First-principles data

Crystal & System & Method & Remark & Result \\
\hline
amorphous HfAl2O5 & S on O's site & HSE06 hybrid DFT & this method failed its lab check; a learned potential made the glass; the carrier often lies away from the defect & standard deviation over sites of the transition level above valence band (0/-1) 0.29 eV \\
melt-quenched amorphous Al0.5N0.5 & Ni incorporated on the Al site & HSE06 hybrid DFT & this method failed its lab check in oxides; a learned potential made the glass; the carrier often lies away from the defect & standard deviation over sites of the transition level above valence band (+1/0) 0.33 eV; standard deviation over sites of the transition level above valence band (+1/-1) 0.18 eV \\